Simulation summary

DFT (r2SCAN) gives AlAuCu₂ (space group Pmmn) an energy above hull of 0.0 meV/atom, a cohesive energy of 3.95 eV/atom, a states at Fermi level of 0.27 per eV per atom, an unenhanced Sommerfeld coefficient of 2.56 mJ/(mol K²), a density of 10.72 g/cm³ and a formation energy with spin-orbit coupling of -0.263 eV/atom. DFT (r2SCAN) gives Au₃Ge₄ (space group C2/m) an energy above hull of 133 meV/atom, a cohesive energy of 3.55 eV/atom, a states at Fermi level of 0.32 per eV per atom, an unenhanced Sommerfeld coefficient of 5.32 mJ/(mol K²), a density of 10.43 g/cm³ and a formation energy with spin-orbit coupling of 0.114 eV/atom. r2SCAN+rVV10 predicts that CaEu2Te3 (space group P-3m1) has an energy above hull of 5 meV/atom, a cohesive energy of 4.37 eV/atom, a states at Fermi level of 0.15 per eV per atom, an unenhanced Sommerfeld coefficient of 2.10 mJ/(mol K²), a density of 5.97 g/cm³ and a formation energy with spin-orbit coupling of -1.942 eV/atom. DFT (r2SCAN) gives arsenopyrite (iron arsenic sulfide) (FeAsS) a vibrational entropy (50 K) of 1.8 J/(mol K), a vibrational entropy (100 K) of 11.7 J/(mol K), a vibrational entropy (200 K) of 39.3 J/(mol K), a vibrational entropy (298 K) of 62.7 J/(mol K), a vibrational entropy (600 K) of 110.4 J/(mol K) and a vibrational entropy (1000 K) of 147.6 J/(mol K). In experiments on it, the standard entropy is 68.5 J/(mol K) (arsenopyrite, 298 K). PBEsol+DMFT gives Ti3Nb3Pt2 (space group R32) an electronic heat capacity coefficient γ of 12.176 mJ/(mol K²). DFT (r2SCAN) gives Ti2Cu (space group Cmcm) an energy above hull of 65 meV/atom, a cohesive energy of 4.47 eV/atom, a states at Fermi level of 0.97 per eV per atom, an unenhanced Sommerfeld coefficient of 6.87 mJ/(mol K²) and a density of 5.81 g/cm³. DFT (r2SCAN) predicts that Al₁₁La (space group I4₁/amd) has an energy above hull of 36 meV/atom, a cohesive energy of 3.75 eV/atom, a states at Fermi level of 0.46 per eV per atom, an unenhanced Sommerfeld coefficient of 13.1 mJ/(mol K²) and a density of 3.33 g/cm³. DFT (r2SCAN) predicts that CNb₂S MAX phase (space group P6₃/mmc) has a vibrational entropy (50 K) of 5.6 J/(mol K), a vibrational entropy (100 K) of 24.4 J/(mol K), a vibrational entropy (200 K) of 62.8 J/(mol K), a vibrational entropy (298 K) of 93.2 J/(mol K), a vibrational entropy (600 K) of 155.6 J/(mol K) and a vibrational entropy (1000 K) of 204.8 J/(mol K). DFT (r2SCAN) predicts that Co₅U (space group R3̄m) has an energy above hull of 35 meV/atom, a cohesive energy of 4.87 eV/atom, a states at Fermi level of 0.85 per eV per atom, an unenhanced Sommerfeld coefficient of 11.94 mJ/(mol K²), a density of 11.23 g/cm³ and a formation energy with spin-orbit coupling of -0.044 eV/atom. DFT (r2SCAN) gives AlIrO₆Y (space group P3̄1c) a vibrational entropy (50 K) of 9.0 J/(mol K), a vibrational entropy (100 K) of 34.2 J/(mol K), a vibrational entropy (200 K) of 95.4 J/(mol K), a vibrational entropy (298 K) of 152.1 J/(mol K), a vibrational entropy (600 K) of 283.5 J/(mol K) and a vibrational entropy (1000 K) of 391.5 J/(mol K). r2SCAN+rVV10 gives As₄S₄ (tetraarsenic tetrasulfide) (space group C2/c) a vibrational entropy (50 K) of 48.8 J/(mol K), a vibrational entropy (100 K) of 104.8 J/(mol K), a vibrational entropy (200 K) of 198.4 J/(mol K), a vibrational entropy (298 K) of 267.2 J/(mol K), a vibrational entropy (600 K) of 398.4 J/(mol K) and a vibrational entropy (1000 K) of 499.2 J/(mol K). In experiments on it, the standard entropy is 63.5 J/(mol K) for AsS (β, 298.15 K). r2SCAN+rVV10 predicts that HfS₂Se₄Ta₂ (space group Pm) has an energy above hull of 87 meV/atom, a cohesive energy of 5.63 eV/atom, a states at Fermi level of 0.21 per eV per atom, an unenhanced Sommerfeld coefficient of 4.32 mJ/(mol K²), a density of 7.59 g/cm³ and a formation energy with spin-orbit coupling of -1.144 eV/atom. r2SCAN+U predicts that Li₃CrO₄ (lithium chromate(V)) (space group P2₁2₁2₁) has a vibrational entropy (50 K) of 5.6 J/(mol K), a vibrational entropy (100 K) of 24.8 J/(mol K), a vibrational entropy (200 K) of 77.6 J/(mol K), a vibrational entropy (298 K) of 128.0 J/(mol K), a vibrational entropy (600 K) of 243.2 J/(mol K) and a vibrational entropy (1000 K) of 339.2 J/(mol K). DFT (r2SCAN) gives Cu₄PdTi (space group F4̄3m) an energy above hull of 16 meV/atom, a cohesive energy of 4.27 eV/atom, a states at Fermi level of 0.33 per eV per atom, an unenhanced Sommerfeld coefficient of 4.62 mJ/(mol K²) and a density of 8.89 g/cm³. DFT (r2SCAN) predicts that amorphous W51Ti49 (remark: a learned potential made the glass; some cells are partly ordered) has a states at Fermi level of 0.94 per eV per atom and a bare Sommerfeld coefficient of 2.6 ×10⁻⁴ k_B/K per atom. PBEsol+DMFT predicts that L12 Pd₃Ti has an electronic heat capacity coefficient γ of 3.996 mJ/(mol K²).